Simulation summary

InAl6P7 [Imm2] / LDA (remark: doubtful) / average electron effective mass 0.33 m0
Zr2RhIrGeTe [Pmm2] / r2SCAN with the gap of HSE06, with independent particles / imaginary part of the film's refractive index at 365 nm 2.82 / real part of the film's complex refractive index at 365 nm 4.39
CaV2TeO8 [C2/m] / r2SCAN / elastic constant C44 47.5 GPa / elastic constant C55 36.4 GPa / elastic constant C66 21.2 GPa / elastic constant C15 13.4 GPa / elastic constant C25 7.4 GPa / elastic constant C35 4.0 GPa
Y5Pt2Sb [I4/mcm], (110) surface, ending in Pt over 2 Y / r2SCAN / WF 3.29 eV
BiFeO4 [I41/a] / r2SCAN+U / electron density-of-states effective mass 0.19 m0 / conduction band effective density of states Nc at 300 K 2e+18 cm⁻³ / separation between the lowest conduction band and the next one of the same spin 1.56 eV / mh* 5.6 m0 / valence-band density-of-states effective mass 12 m0 / valence band effective density of states Nv at 300 K 1.1e+21 cm⁻³
bixbyite indium oxide [Ia-3], H(i)–C(O) pair / r2SCAN / metastable (2+/1+) thermodynamic transition level above the valence band edge 1.45 eV / metastable (0/1-) thermodynamic transition level above the valence band edge 1.62 eV
ordered W0.5Mo0.5Ru3(10-11) surface [P-3m1], 8.3 Å film / HSE06 / WF 4.75 eV
Mg2CuAu8 [Immm] / r2SCAN / Cu 3d projected DOS at the Fermi level (states/eV per Cu atom) 0.13 / Au 5d projected DOS at the Fermi level (states/eV per Au atom) 0.063
Ho2CoGe2 [C2/m] / r2SCAN / Co–Ge nearest-neighbor distance 2.37 angstrom / Ho–Ge nearest-neighbor distance 2.88 angstrom
LaMgAuGe2 [I-4m2] / r2SCAN / formation energy per atom -0.69 eV atom⁻¹
La2Rh5Zn12 [R-3m] / r2SCAN / n(Zn 3d) per atom summed over filled states 10 / DOS-weighted average of E − EF over occupied Zn 3d states -7.42 eV
ordered CuIn0.5Ga0.5S2 [I-4], Sn(In) defect, in the growth that favours it most / r2SCAN with HSE06 band edges / defect formation energy at mid-gap 0.50 eV
RhPt4(110) surface [I4/m], terminated by half a layer of Rh over Pt / r2SCAN / γ_surf 2.23 J m⁻²
Pd4Au5Ga [C2/m] / r2SCAN / density of states at the Fermi energy 0.28 per eV per atom
BaAu4Zn2 [I4/mmm] / r2SCAN / reflection dip wavelength λ_dip 660 nm / R at the reflectance dip 58 %
WC-type hafnium monosulfide / r2SCAN / Hf–S nearest-neighbor distance 2.61 angstrom
antifluorite Rh2P(110)/cubic GaN(110) stack / r2SCAN+rVV10 (remark: this method failed a lab check: work of separation) / ideal work of separation (W_sep) 1.95 J m⁻²
BaSr2ZnSi2O8 [P-3m1], -2.25% biaxial strain in the (11-20) plane / r2SCAN / energy difference ΔE with respect to the unstrained lattice 10.36 meV per atom / average in-plane stress (σxx + σyy)/2 (tensile > 0) -5.857 GPa
CTe2 [Pa-3] / GW (G0W0 from PBEsol) / computed energy gap 2.27 eV
cubic HfO2(110) on cubic SiGe(110) / r2SCAN+rVV10 with HSE06 band edges / hole barrier from HfO2 into SiGe -3.66 eV / electron barrier from SiGe into HfO2 0.760 eV
W2GaC [R3m] / r2SCAN (remark: without LO-TO splitting) / highest-frequency Γ mode without LO–TO splitting 680 cm-1
Ra2BiFeO6 [Fm-3m] / r2SCAN+U / total magnetic moment per atom 0.00 μB per atom
La3AgZn8 [R3m] / r2SCAN (remark: metallic, and in good metals electrons carry most of the heat) / ratio of bulk modulus to shear modulus 5.27 / speed of longitudinal sound waves 3.27 km s⁻¹ / transverse acoustic velocity 1.27 km s⁻¹ / mean sound velocity vm 1.44 km s⁻¹ / Debye temperature θD 159 K / glass limit of κ_lat 0.44 W/(m·K)
Ti3SiCN [P-3m1] / r2SCAN / Ti 3d projected DOS at the Fermi level (states/eV per Ti atom) 0.43 / Si 3p projected DOS at the Fermi level (states/eV per Si atom) 0.11 / C 2p projected DOS at the Fermi level (states/eV per C atom) 0.032 / N 2p projected DOS at the Fermi level (states/eV per N atom) 0.069
ordered CaTe0.2Se0.8 [Immm] / r2SCAN / direction-averaged hole mass mh (harmonic mean) 0.448 m0
Ti4N3 [I4/mmm] / r2SCAN / density of states at the Fermi energy 0.52 per eV per atom
ordered Ge0.125Si0.875C [P3m1] / HSE06 / formation energy per atom -0.19 eV atom⁻¹
amorphous Sn0.41Al0.26In0.18Zn0.15Ox / r2SCAN+rVV10 (remark: a learned potential made the glass) / density ρ 5.78 g/cc
BaMg8Al4 [I4/mmm] / r2SCAN / Ba 5d projected DOS at the Fermi level (states/eV per Ba atom) 0.60 / Al 3p projected DOS at the Fermi level (states/eV per Al atom) 0.41
Gd3RuO7 [Cmc21] / r2SCAN / computed energy gap 0.93 eV
NiPtCu [P4/nmm] / r2SCAN / n(Ni 3d) per atom summed over filled states 8.8 / DOS-weighted average of E − EF over occupied Ni 3d states -2.07 eV / n(Pt 5d) per atom summed over filled states 9.1 / DOS-weighted average of E − EF over occupied Pt 5d states -3.44 eV / n(Cu 3d) per atom summed over filled states 9.8 / DOS-weighted average of E − EF over occupied Cu 3d states -2.65 eV
Ba2AuInO4 [P4/mmm], electron transport / HSE06 + spin-orbit coupling / max. power factor/τ (T = 300 K) 12 ×10¹⁰ W/(m K² s) / max. power factor/τ (T = 600 K) 30 ×10¹⁰ W/(m K² s) / max. power factor/τ (T = 900 K) 49 ×10¹⁰ W/(m K² s)